DFT results

When AgBrTe4Zn4 (R3m) is calculated with r2SCAN+rVV10, the unit cell volume (hexagonal axes, Z = 3) is 851.7 Å³ and the volume per atom is 28.39 Å³. When Co2SnS4 (I-42m) is calculated with r2SCAN, the unit-cell volume is 301.6 Å³, the number of formula units Z is 2 and the volume per atom is 21.54 Å³.